Calculated properties

* PrTl (Pm-3m, no. 221): DFT (r2SCAN) superconducting transition temperature for μ* = 0.10 without 4f moments 0.00 K, superconducting transition temperature for μ* = 0.16 without 4f moments 0.00 K